Simulation summary

MS2 gives Er$_{3}$Al$_{5}$O$_{12}$ (#230) a volume of the unit cell (160 atoms) of 1690 Å³ and a volume per atom of 10.56 Å³. HSE06 predicts that Ca$_{2}$V$_{3}$O$_{8}$ (#12) has a unit-cell volume (Z = 2) of 311.5 Å³ and a volume per atom of 11.98 Å³. r2SCAN predicts that LaTaO4 (P2/c) has a unit cell volume (12 atoms) of 165.7 Å³. SevenNet-0 (machine-learned potential) gives Li$_{2}$NbOsO$_{6}$ (#148) a unit cell volume (hexagonal axes, Z = 3) of 324.0 Å³. r2SCAN predicts that ZrPtCu$_{2}$ (#123) has a cell volume V (Z = 1) of 61.27 Å³ and a volume per atom of 15.32 Å³. r²SCAN+rVV10 predicts that Sr3(SH)4S (C2) has a volume of the conventional unit cell (Z = 2) of 570.7 Å³ and a volume per atom of 23.78 Å³. HSE06 predicts that Ca$_{2}$SnO$_{4}$ (#139) has a volume of the unit cell of 192.3 Å³ and a number of formula units Z of 2. r²SCAN+D3(BJ) predicts that AlSb (F-43m) has a cell volume V of 233.1 Å³ and a number of atoms in the cell of 8. r2SCAN gives Hf$_{3}$GaN (#63) a unit cell volume (20 atoms) of 326.5 Å³. r2SCAN gives CrV(BO3)2 (R-3) a cell volume (hexagonal axes) of 264.0 Å³ and a number of atoms in the cell of 30. SevenNet-l3i5+D3(BJ) (machine-learned potential) predicts that Gd$_{2}$O$_{2}$Se (#164) has a unit cell volume (Z = 1) of 88.90 Å³ and a volume per atom of 17.78 Å³. LDA predicts that Al$_{3}$P$_{2}$As (#156) has a conventional cell volume (Z = 1) of 125.0 Å³.